Calculated properties

With DFT-r2SCAN, we obtain for orthorhombic Ta3Mn3Ir3AlTl2 [Imm2] a unit cell volume of 366.1 Å³ and a number of atoms in the cell of 24. Calculations on W with EAM (force field) yield a unit cell volume of 31.70 Å³, a number of atoms in the cell of 2 and a volume per atom of 15.85 Å³. With MACE-MPA-0 (machine-learned potential), we obtain for GaTaO4 [I-4m2] a unit cell volume (12 atoms) of 150.5 Å³. With DFT-r2SCAN, we obtain for C15 ScFe2 a unit cell volume of 349.0 Å³ and a number of atoms in the cell of 24.